DFT results

crystal, symmetry, case, theory, remark, result
MgSnP2, I-42d, interstitial P, HSE, further charges may be stable, transition level above valence band (+3/+1) 0.25 eV; transition level below conduction band (+3/+1) 1.84 eV; transition level above valence band (+1/0) 0.88 eV; transition level below conduction band (+1/0) 1.22 eV; transition level above valence band (0/-1) 1.34 eV; transition level below conduction band (0/-1) 0.75 eV
KBi4F13 (potassium bismuth fluoride), No. 82, "substitutional sulfur on the fluorine site, at (x, y, z) = (0.12, 0.77, 0.28), Wyckoff 8g", r2SCAN with HSE06 band edges, further charges may be stable, transition level above valence band (+3/-1) 2.72 eV; transition level below conduction band (+3/-1) 3.88 eV